Task: estimate the r²SCAN + spin-orbit coupling result for conduction-band electrons in PPdPr (P63/mmc) (remark: The undoped crystal's own electrons and holes change the coefficient by 10 μV/K or more up to 10²¹ per cm³ at 300 K, up to 10²¹ at 600 K and up to 10²¹ at 900 K, and the second set's often at heavier doping and lower temperature too. Those values hang on the overlap, and on giving electrons and holes the same relaxation time. r2SCAN can close a real gap. In the DFT code and without spin-orbit coupling, HSE06 gives these bands no gap).
Answer: thermoelectric power (TEP) at 600 K with doping of 1e+18 per cubic centimetre -10 μV/K, thermoelectric power (TEP) at 600 K with doping of 1e+19 per cubic centimetre -10 μV/K, thermoelectric power (TEP) at 600 K with doping of 1e+20 per cubic centimetre -10 μV/K and thermoelectric power (TEP) at 600 K with doping of 1e+21 per cubic centimetre -13 μV/K

Task: estimate the r²SCAN + spin-orbit coupling result for conduction-band electrons in HO7P2Tl (P21/c).
Answer: thermoelectric power (TEP) at 600 K with doping of 1e+18 per cubic centimetre -510 μV/K, thermoelectric power (TEP) at 600 K with doping of 1e+19 per cubic centimetre -314 μV/K and thermoelectric power (TEP) at 600 K with doping of 1e+20 per cubic centimetre -137 μV/K

Q: What does r²SCAN + spin-orbit coupling give for mobile holes (h⁺) in GeMgO3 ilmenite?
A: The thermoelectric power (TEP) at 600 K with doping of 1e+18 per cubic centimetre is 869 μV/K, the thermoelectric power (TEP) at 600 K with doping of 1e+19 per cubic centimetre is 671 μV/K, the thermoelectric power (TEP) at 600 K with doping of 1e+20 per cubic centimetre is 473 μV/K and the thermoelectric power (TEP) at 600 K with doping of 1e+21 per cubic centimetre is 278 μV/K.

Q: What does HSE06 + spin-orbit coupling give for mobile holes (h⁺) in NbO5V (P4/nmm)?
A: The thermoelectric power (TEP) at 600 K with doping of 1e+18 per cubic centimetre is 805 μV/K, the thermoelectric power (TEP) at 600 K with doping of 1e+19 per cubic centimetre is 607 μV/K, the thermoelectric power (TEP) at 600 K with doping of 1e+20 per cubic centimetre is 409 μV/K and the thermoelectric power (TEP) at 600 K with doping of 1e+21 per cubic centimetre is 215 μV/K.

Q: What does r²SCAN + spin-orbit coupling give for mobile holes (h⁺) in As3Ba (C2/m) (remark: The undoped crystal's own electrons and holes change the coefficient by 10 μV/K or more up to 10²⁰ per cm³ at 300 K, up to 10²⁰ at 600 K and up to 10²⁰ at 900 K, and the second set's often at heavier doping and lower temperature too. Those values, of which some even have their sign reversed, hang on the overlap, and on giving electrons and holes the same relaxation time. r2SCAN can close a real gap)?
A: The thermoelectric power (TEP) at 600 K with doping of 1e+18 per cubic centimetre is -2 μV/K, the thermoelectric power (TEP) at 600 K with doping of 1e+19 per cubic centimetre is 1 μV/K, the thermoelectric power (TEP) at 600 K with doping of 1e+20 per cubic centimetre is 30 μV/K and the thermoelectric power (TEP) at 600 K with doping of 1e+21 per cubic centimetre is 20 μV/K.

Task: estimate the HSE06 + spin-orbit coupling result for conduction-band electrons in pyrite-type RuTe2.
Answer: thermoelectric power (TEP) at 600 K with doping of 1e+18 per cubic centimetre -422 μV/K, thermoelectric power (TEP) at 600 K with doping of 1e+19 per cubic centimetre -235 μV/K and thermoelectric power (TEP) at 600 K with doping of 1e+20 per cubic centimetre -85 μV/K

Task: estimate the HSE06 + spin-orbit coupling result for mobile holes (h⁺) in AsF6Tl (R-3).
Answer: thermoelectric power (TEP) at 600 K with doping of 1e+18 per cubic centimetre 830 μV/K, thermoelectric power (TEP) at 600 K with doping of 1e+19 per cubic centimetre 632 μV/K, thermoelectric power (TEP) at 600 K with doping of 1e+20 per cubic centimetre 433 μV/K and thermoelectric power (TEP) at 600 K with doping of 1e+21 per cubic centimetre 234 μV/K

Task: estimate the HSE06 + spin-orbit coupling result for conduction-band electrons in tetragonal Br6Rb2Te.
Answer: thermoelectric power (TEP) at 600 K with doping of 1e+18 per cubic centimetre -615 μV/K, thermoelectric power (TEP) at 600 K with doping of 1e+19 per cubic centimetre -417 μV/K, thermoelectric power (TEP) at 600 K with doping of 1e+20 per cubic centimetre -226 μV/K and thermoelectric power (TEP) at 600 K with doping of 1e+21 per cubic centimetre -69 μV/K

Q: What does HSE06 + spin-orbit coupling give for mobile holes (h⁺) in AlO2Tl (Fd-3m)?
A: The thermoelectric power (TEP) at 600 K with doping of 1e+18 per cubic centimetre is 815 μV/K, the thermoelectric power (TEP) at 600 K with doping of 1e+19 per cubic centimetre is 617 μV/K, the thermoelectric power (TEP) at 600 K with doping of 1e+20 per cubic centimetre is 418 μV/K and the thermoelectric power (TEP) at 600 K with doping of 1e+21 per cubic centimetre is 220 μV/K.

Q: What does r²SCAN + spin-orbit coupling give for mobile holes (h⁺) in ordered Ga0.25Al0.75N (Cm)?
A: The thermoelectric power (TEP) at 600 K with doping of 1e+18 per cubic centimetre is 716 μV/K, the thermoelectric power (TEP) at 600 K with doping of 1e+19 per cubic centimetre is 518 μV/K, the thermoelectric power (TEP) at 600 K with doping of 1e+20 per cubic centimetre is 327 μV/K and the thermoelectric power (TEP) at 600 K with doping of 1e+21 per cubic centimetre is 170 μV/K.

Task: estimate the r²SCAN + spin-orbit coupling result for conduction-band electrons in luzonite-type In0.25Ga0.75P.
Answer: thermoelectric power (TEP) at 600 K with doping of 1e+18 per cubic centimetre -442 μV/K, thermoelectric power (TEP) at 600 K with doping of 1e+19 per cubic centimetre -273 μV/K, thermoelectric power (TEP) at 600 K with doping of 1e+20 per cubic centimetre -182 μV/K and thermoelectric power (TEP) at 600 K with doping of 1e+21 per cubic centimetre -100 μV/K

Task: estimate the HSE06 + spin-orbit coupling result for conduction-band electrons in BrNZn2 (Pna21).
Answer: thermoelectric power (TEP) at 600 K with doping of 1e+18 per cubic centimetre -400 μV/K, thermoelectric power (TEP) at 600 K with doping of 1e+19 per cubic centimetre -210 μV/K and thermoelectric power (TEP) at 600 K with doping of 1e+20 per cubic centimetre -69 μV/K